DFT results

formula  method  remark  result
cubic SnTe (110) grown on hexagonal WSe2 (0001), lattice match 2  r2SCAN+rVV10  -  work of separation 0.310 J/m²; shortest nearest-neighbor distance across the interface 3.62 Å; interfacial dipole shift 0.00211 eV
R-3 ZnPdF6(01-12) on Pnnm FeSe2(010)  r2SCAN+rVV10  -  work of separation 0.959 J/m²; shortest nearest-neighbor distance across the interface 1.86 Å; interfacial dipole shift 2.96 eV
Pnma Ni2Si(101) on I4/mmm RbAgO(110)  r2SCAN+rVV10  this method failed a lab check: work of separation  work of separation 0.862 J/m²
Cmc21 Cs2Se3(010) on Fm-3m MgS(100)  r2SCAN+rVV10  -  work of separation 0.339 J/m²; shortest nearest-neighbor distance across the interface 2.86 Å; interfacial dipole shift -1.92 eV
Au(001) on MgAl2O4(001) (spinel structure)  r2SCAN+rVV10  this method failed a lab check: a work of adhesion's change between two substrates  work of separation 0.75 J/m²; W_ad (capped at 2γ_metal) 0.75 J/m²; contact angle (CA) 118 deg
V (110) deposited on rock salt-structured LiCl (110)  r2SCAN+rVV10  this method failed a lab check: a work of adhesion's change between two substrates  work of separation 0.86 J/m²; W_ad (capped at 2γ_metal) 0.86 J/m²; contact angle (CA) 135 deg
Fm-3m TiN(100) on Immm CsO(011)  r2SCAN+rVV10  this method failed a lab check: work of separation  work of separation 0.304 J/m²
Im-3m Ta(110) on Fm-3m RbF(100)  r2SCAN+rVV10  this method failed a lab check: work of separation  work of separation 0.558 J/m²